Calculated properties

* K₂HfBr₅I (I4mm): r2SCAN+rVV10 volume of the conventional unit cell 605.2 Å³, number of formula units Z 2
* Cu₂FeSiSe₄ (Pmn2₁): MACE-MPA-0 (machine-learned potential) (remark: not the ground state) volume of the conventional unit cell (Z = 2) 345.0 Å³
* hafnium vanadium nickel silicide (HfV₂NiSi₄) (Pm): MACE-MPA-0 (machine-learned potential) volume of the conventional unit cell 109.6 Å³, number of atoms in the cell 8
* HfSSe (P3m1): optB88-vdW volume of the conventional unit cell 71.77 Å³, number of atoms in the cell 3
* calcium titanium oxide (Ca₂Ti₂O₅) (P4/mmm): SevenNet-l3i5 (machine-learned potential) volume of the conventional unit cell 111.0 Å³, number of atoms in the cell 9
* Mo2ReIr3 (Pmma): r2SCAN volume of the conventional unit cell (Z = 2) 174.8 Å³, volume per atom 14.57 Å³
* potassium calcium cadmium arsenide (KCa₂Cd₂As₃) (R3̄m): SevenNet-l3i5 (machine-learned potential) volume of the conventional unit cell (hexagonal axes) 722.6 Å³, number of formula units Z 3
* La-Zr-Zn compound La₂Zr₃Zn₂ (R3m): MACE-MPA-0 (machine-learned potential) volume of the conventional unit cell (hexagonal axes) 515.2 Å³, number of atoms in the cell 21, volume per atom 24.53 Å³
* KTaO3 (Pm-3m): r2SCAN+rVV10 volume of the conventional unit cell 63.10 Å³, number of atoms in the cell 5
* Tb2PS (R-3m): r2SCAN volume of the conventional unit cell (hexagonal axes, Z = 3) 267.0 Å³
* lithium titanium oxide (Li₈TiO₆) (P6₃cm): PET-MAD-S 1.6 (machine-learned potential) volume of the conventional unit cell (Z = 2) 282.3 Å³
* cadmium zinc oxide (CdZnO₂) (P3m1): r2SCAN volume of the conventional unit cell 167.0 Å³, number of formula units Z 3, volume per atom 13.92 Å³
* galaxite (MnAl₂O₄): HSE06 volume of the conventional unit cell 549.9 Å³, number of atoms in the cell 56, volume per atom 9.820 Å³
* C₁₂H₁₁Cl₃CoN₆ (P1̄): r2SCAN+D3(BJ) volume of the conventional unit cell (Z = 2) 769.6 Å³
* H₂MgHgO₂F₂ (Pm): r2SCAN volume of the conventional unit cell 83.77 Å³, number of formula units Z 1, volume per atom 10.47 Å³
* magnesium zinc sulfide (MgZn₂S₃) (Immm): HSE06 volume of the conventional unit cell (Z = 2) 201.3 Å³
* Ni3Ga (Pm-3m): MACE-MPA-0 (machine-learned potential) volume of the conventional unit cell 45.91 Å³, number of formula units Z 1
* Ag-Au-Cd compound AgAu₅Cd₂ (I4/mmm): HISS volume of the conventional unit cell (16 atoms) 288.1 Å³
* hcp Cd (P6₃/mmc): PBEsol volume of the conventional unit cell 41.82 Å³, number of atoms in the cell 2
* strontium calcium oxide (SrCa₄O₅) (C2/m): SevenNet-0 (machine-learned potential) volume of the conventional unit cell 296.9 Å³, number of formula units Z 2, volume per atom 14.84 Å³
* indium iodide (InI) (Cmcm): PET-OMAD-S (machine-learned potential) volume of the conventional unit cell 276.0 Å³, number of atoms in the cell 8, volume per atom 34.50 Å³
* Eu₃Cu₂P₂N (I4/mmm): r2SCAN volume of the conventional unit cell 294.6 Å³, number of atoms in the cell 16, volume per atom 18.41 Å³
* nickel antimonide (Ni₃Sb) (P6₃/mmc): mBEEF volume of the conventional unit cell (Z = 2) 99.00 Å³
* MoWO6 (P4mm): PBE volume of the conventional unit cell 115.5 Å³, number of atoms in the cell 8